PBE+D3(BJ) predicts that 2H-PbI2 (P-3m1) has a cell volume V (3 atoms) of 125.5 Å³.

r²SCAN gives LaCr₄Al₈ (I4/mmm) a cell volume V of 438.1 Å³ and a number of formula units Z of 2.